DFT results

With r2SCAN with spin–orbit coupling, we obtain for C₁₁H₁₇N₃O₃ [Pc, monoclinic] a r2SCAN gap with the coupling of 3.41 eV. With r²SCAN, we obtain for Hf3Ti3Au2 [Pmmm] (1 + 1 superlattice) a formation energy of -0.26 eV/atom. Calculations on Ba2BiIrO6 [P-1] with r²SCAN yield a bulk modulus of 137 GPa. With r²SCAN, we obtain for GaPtFe₂ [F4̄3m, cubic] a formation energy of -0.31 eV/atom.